First-principles data

According to r²SCAN+U, LiUO3 (R3c, #161) has a highest phonon frequency of 752 cm-1, a mean phonon frequency of 313 cm-1, a Debye temperature of the mean phonon frequency of 601 K, a widest phonon gap of 220 cm-1, a zero point energy of 58.3 meV/atom and an isochoric specific heat at 298 K of 0.344 J/(g K).